Calculated properties

At the r²SCAN level, PtAgZn2 (Pmmm) shows a ΔEf of -0.33 eV per atom.